Calculations on NaLa2InTe4 (P2/m) with r2SCAN meta-GGA yield a conventional cell volume (Z = 1) of 291.7 Å³ and a volume per atom of 36.46 Å³.
Calculations on ilmenite-type ZnMnO3 with HSE06 hybrid DFT yield a conventional cell volume (hexagonal axes) of 292.4 Å³ and a number of atoms in the cell of 30.